Simulation summary

| Crystal | Space group | Method | Result |
|---|---|---|---|
| Na2CeBiSe4 | P2/m | r2SCAN+rVV10 shifted to the HSE06 gap | photon energy hν at the 10 per micron onset of direct absorption 4.36 eV; optical absorption coefficient for vertical transitions at a wavelength of 589 nm 0.00 per μm |
| C12H20N6O8S2Zn | C2/m | r2SCAN+rVV10 shifted to the HSE06 gap | photon energy hν at the 10 per micron onset of direct absorption 3.43 eV; optical absorption coefficient for vertical transitions at a wavelength of 589 nm 0.00 per μm; ideal solar cell efficiency η (thickness L = 0.5 μm, direct absorption) 3.9 % |
| arsenolite (As4O6) | - | r2SCAN+rVV10 shifted to the HSE06 gap | photon energy hν at the 10 per micron onset of direct absorption 5.61 eV; optical absorption coefficient for vertical transitions at a wavelength of 589 nm 0.00 per μm; ideal solar cell efficiency η (thickness L = 0.5 μm, direct absorption) 0.0 % |
| Tl2MgVF6 | Fm-3m | r2SCAN+U shifted to the HSE06 gap | photon energy hν at the 10 per micron onset of direct absorption 5.66 eV; optical absorption coefficient for vertical transitions at a wavelength of 589 nm 0.00 per μm; ideal solar cell efficiency η (thickness L = 0.5 μm, direct absorption) 1.0 % |
| AgCu2Cl6 | P-1 | r2SCAN+rVV10 shifted to the HSE06 gap | photon energy hν at the 10 per micron onset of direct absorption 1.89 eV; ideal solar cell efficiency η (thickness L = 0.5 μm, direct absorption) 13.1 % |
| cubic spinel Zn2GeO4 | Fd-3m | r2SCAN shifted to the HSE06 gap | photon energy hν at the 10 per micron onset of direct absorption 4.85 eV; optical absorption coefficient for vertical transitions at a wavelength of 589 nm 0.00 per μm; ideal solar cell efficiency η (thickness L = 0.5 μm, direct absorption) 0.1 % |
| Fr2KGdCl6 | Fm-3m | r2SCAN+rVV10 shifted to the HSE06 gap | photon energy hν at the 10 per micron onset of direct absorption 7.49 eV; optical absorption coefficient for vertical transitions at a wavelength of 589 nm 0.00 per μm; ideal solar cell efficiency η (thickness L = 0.5 μm, direct absorption) 0.0 % |
| RaPb3Cl8 | Pm-3m | r2SCAN+rVV10 shifted to the HSE06 gap | photon energy hν at the 10 per micron onset of direct absorption 5.11 eV; optical absorption coefficient for vertical transitions at a wavelength of 589 nm 0.00 per μm; ideal solar cell efficiency η (thickness L = 0.5 μm, direct absorption) 0.0 % |